According to r2SCAN+rVV10, the disilicon dinitride oxide (110)/cadmium(0001) interface has a spacing of 2.15 Å.

At the PBEsol level, Ge2CdS2Te in P-3m1 shows a volume of 21.5 Å³/atom.

According to r2SCAN, a random alloy of Ge0.5Pt0.5O2 in P42/mnm (remark: The cell didn't keep the structure that is given, since the atoms of one kind of site moved 0.14 Å together, so its values are those of a distorted form) has a volume of 10.1 Å³/atom.

At the r2SCAN-L level, SnRhRuTi in F-43m shows an energy of formation of -0.56 eV/atom.

According to r2SCAN+rVV10 with HSE06 band edges, fluorine on the selenium site in Zn2HgSe3 in Cc (site 4a at 0.14 0.09 0.4) has a zero phonon line (electron capture at charge 0) of 0.79 eV, a relaxation energy (electron capture at charge 0) of 0.48 eV, a mean phonon energy (electron capture at charge 0) of 17 meV, a lower bound on the Huang Rhys factor (electron capture at charge 0) of 28.0 and a classical barrier to nonradiative capture (electron capture at charge 0) of 0.05 eV.

At the HSE06 level, SnZnTl2Te4 in I-42m shows a calculated least direct gap of 1.02 eV.

At the r2SCAN with HSE06 band edges level, the oxygen vacancy in Nb2ZrZnO8 in P2 (site 2e at 0.28 0.8 0.81, in the growth that favours it most) (remark: further charges may be stable) shows a formation energy with Fermi level at valence band top (charge +2) of -5.40 eV, a formation energy with Fermi level at valence band top (charge +1) of -1.81 eV and a formation energy with Fermi level at valence band top (charge 0) of 1.91 eV.

According to r2SCAN, Ni2MgSc8 in C2/m has an electrons per atom (filled shells, Sc 3d) of 1.9, a band centre from the Fermi level (filled shells, Sc 3d) of -1.20 eV, an electrons per atom (filled shells, Ni 3d) of 8.8 and a band centre from the Fermi level (filled shells, Ni 3d) of -2.38 eV.